First-principles data

According to hybrid DFT (HSE06), ClFN₂Th₂ (R3m) has a magnetic moment of 0.00 μ_B/atom.
At the r²SCAN+D4 level, Cl₆GaNS₂ (Imm2) shows a magnetic moment of 0.00 μ_B/atom.
At the DFT (r2SCAN) level, Cs2RbYF6 (P21/c) shows a magnetic moment of 0.00 μ_B/atom.
According to DFT-PBE, PdAgBi4 (P4/mmm) has a magnetic moment of 0.00 μ_B/atom.
According to DFT (r2SCAN), LiRhIn2 (Fm-3m) has a magnetic moment of 0.00 μ_B/atom.
At the DFT (r2SCAN) level, Rb2Na2Li2Te5 (Imm2) shows a magnetic moment of 0.00 μ_B/atom.
According to PBE0, CaF₁₀Zr₂ (C2/m) has a magnetic moment of 0.00 μ_B/atom.
According to r²SCAN+rVV10, AsAt₃Cd₃ (Amm2) has a magnetic moment of 0.00 μ_B/atom.